When conduction electrons in CdInAsS [R3m] is calculated with HSE06+SOC, the highest power factor over relaxation time (300 K) is 1.1 ×10¹⁰ W/(m K² s), the highest power factor over relaxation time (600 K) is 3.0 ×10¹⁰ W/(m K² s) and the highest power factor over relaxation time (900 K) is 5.5 ×10¹⁰ W/(m K² s). We ran HSE06+SOC on hole carriers in hexagonal BiPO4 [P3121] and found that its highest power factor over relaxation time (300 K) is 12 ×10¹⁰ W/(m K² s), its highest power factor over relaxation time (600 K) is 18 ×10¹⁰ W/(m K² s) and its highest power factor over relaxation time (900 K) is 23 ×10¹⁰ W/(m K² s). We ran r2SCAN on Na2Ta2(P2O7)3 [P63/m] and found that its distance to the next valence band is 0.00 eV. When Mo5CoRh6 [Immm] is calculated with r2SCAN, the nearest neighbours (Mo–Rh) is 2.67 Å, the nearest neighbours (Co–Rh) is 2.68 Å and the nearest neighbours (Mo–Mo) is 2.71 Å.